Compound	Symmetry	Theory	Result
Ti3CuRh2	P4/mmm	HSE06 hybrid DFT	conventional cell volume (Z = 1) 86.91 Å³
Ba6BiB3S12	P2_1/c	SCAN	conventional cell volume (88 atoms) 2273 Å³
alpha-LiZnPO4	-	revPBE+D3	conventional cell volume 2666 Å³; number of formula units Z 32; volume per atom 11.90 Å³
SnZn3O4	P3m1	DFT (PBEsol)	conventional cell volume 105.6 Å³; number of atoms in the cell 8
Y4SeS2	R-3m	SG4	conventional cell volume (hexagonal axes, 21 atoms) 486.9 Å³; volume per atom 23.19 Å³
Zr2NiAs2	P6_3/mmc	MS-PBEl	conventional cell volume 174.0 Å³; number of formula units Z 2
ZrRuIrAl	F-43m	r2SCAN meta-GGA	conventional cell volume (Z = 4) 248.2 Å³
orthorhombic ErFeO3	-	DFT (PBE)	conventional cell volume 224.6 Å³; number of atoms in the cell 20; volume per atom 11.23 Å³
Hf2Ge	I4/mcm	r2SCAN meta-GGA	conventional cell volume (Z = 4) 230.3 Å³
Rb3Y3US8	R-3m	r2SCAN+rVV10	conventional cell volume (hexagonal axes, 45 atoms) 1297 Å³
Ca2PdPt5Al4	Cmmm	DFT-LDA	conventional cell volume 407.4 Å³; number of formula units Z 2
MnCr2Te6	C2/m	r2SCAN+rVV10	conventional cell volume 471.8 Å³; number of formula units Z 2; volume per atom 26.21 Å³
Li2BaCaAl2N4	P2_1/c	r2SCAN meta-GGA	conventional cell volume (40 atoms) 510.0 Å³
YAlCl6	C2	rev-vdW-DF2	conventional cell volume 411.2 Å³; number of formula units Z 2; volume per atom 25.70 Å³
VAg2	C2/m	r2SCAN meta-GGA	conventional cell volume (Z = 4) 197.6 Å³; volume per atom 16.46 Å³
Tc2As3	P-1	r2SCAN meta-GGA	conventional cell volume 330.8 Å³; number of atoms in the cell 20